Computed values

Boltzmann equation in r2SCAN+rVV10, with Hg's mass set to 112.4 run on tetragonal HgCd4Te5 in I-4, temperature: 300, mass of: Hg, mass: 112.4 finished: share of the lattice thermal conductivity that is tunnelling between modes at 300 K by the Boltzmann equation in r2SCAN, with one element's mass changed = 6.07 %, share of the heat-carrying phonons' scattering that is by four-phonon collisions at 300 K by the Boltzmann equation in r2SCAN, with one element's mass changed = 37.9 %, free path beyond which half of the heat is carried at 300 K by the Boltzmann equation in r2SCAN, with one element's mass changed = 104.8 nm, lattice thermal conductivity along a at 300 K by the Boltzmann equation in r2SCAN, with one element's mass changed = 2.36 W/(m K), lattice thermal conductivity along b at 300 K by the Boltzmann equation in r2SCAN, with one element's mass changed = 2.36 W/(m K), lattice thermal conductivity along c at 300 K by the Boltzmann equation in r2SCAN, with one element's mass changed = 2.08 W/(m K)
r2SCAN+U run on triclinic Mn2SnV3(PO4)6 in P1 finished: mean Bader charge (Mn) = 1.63 e, mean Bader charge (Sn) = 2.75 e, mean Bader charge (V) = 2.17 e, mean Bader charge (P) = 3.91 e, mean Bader charge (O) = -1.50 e
HSE06 run on NaLi2BeF6 in C2/c finished: sizes of the largest moments within atomic spheres (F) = 0.48 μB
r2SCAN+rVV10 run on monoclinic C8H14ClNO in P21 finished: bulk over shear modulus = 2.82, longitudinal sound speed = 3.95 km/s, transverse sound speed = 1.94 km/s, mean sound speed = 2.18 km/s, Debye temperature = 312 K, minimum lattice thermal conductivity = 1.0 W/(m K)
r2SCAN+U+rVV10 run on KLiFeCl4 in P21 finished: quadrupole coupling size (Li) = 0.027 MHz, highest NQR line (Li) = 0.014 MHz, field gradient Vzz (Fe) = 17.7 ×10²¹ V/m², field gradient's asymmetry (Fe) = 0.26
r2SCAN+rVV10 run on film of LaRhO3(001) on cubic La2O3(110) finished: work of separation = 2.15 J/m², shortest distance across = 2.07 Å, interface dipole = 1.53 eV
r2SCAN+rVV10 with HSE06 band edges run on monoclinic BS2 (boron disulfide) in P21/c, Br replacing S (Br(S)), site 4e at 0.24 0.03 0.27, in the growth that favours it most finished: formation energy with Fermi level in mid gap = 2.52 eV
r2SCAN run on NaLiV2O6 in C2/c, (001) surface finished: surface energy = 0.46 J/m²
r2SCAN+rVV10 run on monoclinic potassium hexachlorotellurate finished: energy above hull = 0.0 meV/atom, cohesive energy = 2.88 eV/atom, density = 2.72 g/cm³, formation energy with spin-orbit coupling = -1.516 eV/atom [experimental value: K2TeCl6 (phase not stated): density 2.645 g/cm³]
HSE06 run on monoclinic Hf4WO11 in C2 finished: net magnetic moment = 0.00 μB per atom
r2SCAN+rVV10 run on rhombohedral K4Y3PaS8 in R-3m finished: magnetisation = 0.049 T, spin polarisation at Fermi level = 71 %
BEEF-vdW run on tetragonal In2SbSe in P4/mmm, (110) facet, 5.9 Å film finished: density of states within about 0.2 eV of the Fermi level = 0.327 states/eV per atom